Simulation summary

Within r2SCAN+U, calcium manganese pyrophosphate (P-1) (at 300 K) is found to have a lattice heat conductivity of 2.3 W/(m K), an isotopically pure lattice thermal conductivity of 2.4 W/(m K), a lattice thermal conductivity including grain-boundary scattering (100 nm grains) of 2.1 W/(m K), a thermal diffusivity of the lattice of 1.0 mm²/s, a heat capacity at constant volume (C<sub>v</sub>) of 2.33 MJ/(m³ K) and a heat-capacity-weighted mean anharmonic linewidth relative to frequency (%) of 2.9.